With r²SCAN, we obtain for amorphous Ca40Ti60 (remark: a learned potential made the glass; the alloy has partly unmixed) a harmonic specific heat at 500 K of 0.546 J/(g K) and a harmonic specific heat at 600 K of 0.549 J/(g K).

Calculations on amorphous Se47Sb40S13 with r2SCAN+rVV10 (remark: a learned potential made the glass) yield a harmonic specific heat at 100 K of 0.205 J/(g K), a harmonic specific heat at 150 K of 0.238 J/(g K), a harmonic specific heat at 200 K of 0.253 J/(g K), a harmonic specific heat at 250 K of 0.261 J/(g K), a harmonic specific heat at 300 K of 0.266 J/(g K) and a harmonic specific heat at 400 K of 0.271 J/(g K).

Calculations on amorphous Sb43Se28Si19Te10 with r2SCAN+rVV10 (remark: a learned potential made the glass) yield a harmonic specific heat at 100 K of 0.187 J/(g K), a harmonic specific heat at 150 K of 0.218 J/(g K), a harmonic specific heat at 200 K of 0.236 J/(g K), a harmonic specific heat at 250 K of 0.246 J/(g K), a harmonic specific heat at 300 K of 0.252 J/(g K) and a harmonic specific heat at 400 K of 0.259 J/(g K).

With r²SCAN, we obtain for amorphous Mg70Cu21Au9 (remark: a learned potential made the glass) a harmonic specific heat at 500 K of 0.506 J/(g K) and a harmonic specific heat at 600 K of 0.510 J/(g K).

With r2SCAN+rVV10, we obtain for amorphous Si53B25Sr22 oxynitride with 42% N (remark: a learned potential made the glass) a harmonic specific heat at 100 K of 0.234 J/(g K), a harmonic specific heat at 150 K of 0.355 J/(g K), a harmonic specific heat at 200 K of 0.458 J/(g K), a harmonic specific heat at 250 K of 0.545 J/(g K), a harmonic specific heat at 300 K of 0.618 J/(g K) and a harmonic specific heat at 400 K of 0.730 J/(g K).

With r2SCAN+rVV10, we obtain for amorphous Ta2O5-Bi2O3-TiO2-Nb2O5 (molar ratio 44.6:26.8:21.4:7.1) (remark: a learned potential made the glass) a harmonic specific heat at 500 K of 0.347 J/(g K) and a harmonic specific heat at 600 K of 0.359 J/(g K).

With r²SCAN, we obtain for amorphous Mo74Si26 (remark: a learned potential made the glass) a harmonic specific heat at 100 K of 0.168 J/(g K), a harmonic specific heat at 150 K of 0.226 J/(g K), a harmonic specific heat at 200 K of 0.258 J/(g K), a harmonic specific heat at 250 K of 0.277 J/(g K), a harmonic specific heat at 300 K of 0.288 J/(g K) and a harmonic specific heat at 400 K of 0.301 J/(g K).

Calculations on amorphous Ge5Te88Se7 with r2SCAN+rVV10 (remark: a learned potential made the glass) yield a harmonic specific heat at 100 K of 0.173 J/(g K), a harmonic specific heat at 150 K of 0.189 J/(g K), a harmonic specific heat at 200 K of 0.195 J/(g K), a harmonic specific heat at 250 K of 0.199 J/(g K), a harmonic specific heat at 300 K of 0.201 J/(g K) and a harmonic specific heat at 400 K of 0.203 J/(g K).

With r2SCAN+rVV10, we obtain for amorphous Ta2O5-Al2O3-HfO2 (molar ratio 38.4:21.6:40) (remark: a learned potential made the glass) a harmonic specific heat at 500 K of 0.391 J/(g K) and a harmonic specific heat at 600 K of 0.407 J/(g K).

Calculations on amorphous La0.9Zr0.1O0.79N0.51 with r2SCAN+rVV10 (remark: a learned potential made the glass) yield a harmonic specific heat at 500 K of 0.350 J/(g K) and a harmonic specific heat at 600 K of 0.357 J/(g K).

With r2SCAN+rVV10, we obtain for amorphous Al2O3-HfO2 (molar ratio 60:40) (remark: a learned potential made the glass) a harmonic specific heat at 100 K of 0.157 J/(g K), a harmonic specific heat at 150 K of 0.262 J/(g K), a harmonic specific heat at 200 K of 0.354 J/(g K), a harmonic specific heat at 250 K of 0.428 J/(g K), a harmonic specific heat at 300 K of 0.486 J/(g K) and a harmonic specific heat at 400 K of 0.564 J/(g K).

Calculations on amorphous Al0.7Si0.3O1.1N0.37 with r2SCAN+rVV10 (remark: a learned potential made the glass) yield a harmonic specific heat at 500 K of 0.997 J/(g K) and a harmonic specific heat at 600 K of 1.06 J/(g K).

Calculations on amorphous Si0.17C0.23N0.18H0.42 (ρ = 2.080 g/cm³) with r2SCAN+rVV10 (remark: a learned potential made the glass) yield a harmonic specific heat at 100 K of 0.264 J/(g K), a harmonic specific heat at 150 K of 0.459 J/(g K), a harmonic specific heat at 200 K of 0.641 J/(g K), a harmonic specific heat at 250 K of 0.809 J/(g K), a harmonic specific heat at 300 K of 0.962 J/(g K) and a harmonic specific heat at 400 K of 1.22 J/(g K).

With r2SCAN+rVV10, we obtain for amorphous Te81Se14Ge5 (remark: a learned potential made the glass) a harmonic specific heat at 500 K of 0.209 J/(g K) and a harmonic specific heat at 600 K of 0.210 J/(g K).

With r²SCAN, we obtain for amorphous Fe45Co28B15Ta12 (remark: a learned potential made the glass) a harmonic specific heat at 100 K of 0.188 J/(g K), a harmonic specific heat at 150 K of 0.257 J/(g K), a harmonic specific heat at 200 K of 0.297 J/(g K), a harmonic specific heat at 250 K of 0.322 J/(g K), a harmonic specific heat at 300 K of 0.337 J/(g K) and a harmonic specific heat at 400 K of 0.355 J/(g K).